formula; space group; theory; frequency-pressure slope of the highest phonon mode [cm-1/GPa]; mode gamma of the highest-energy phonon; lowest mode gamma of vibrations at 50 cm-1 or higher; modulus of volume elasticity [GPa]
Cu3AsS4; Pmn2_1, orthorhombic; r2SCAN; 7.1; 1.66; -0.7; 81
Cd3BeSe4; P-43m, cubic; r2SCAN+rVV10; 13.7; 1.93; -1.2; 60
Ta6S; P-1, triclinic; r2SCAN; 3.5; 1.81; -1.7; 204
NbCoB2; Pnma, orthorhombic; r2SCAN; 4.0; 1.47; 1.22; 275
MoNiP2; P6_3/mmc, hexagonal; r2SCAN; 2.8; 1.41; 1.36; 198
ordered Ga0.5Al1.5O3; P-1, triclinic; r2SCAN; 4.4; 1.07; -0.6; 198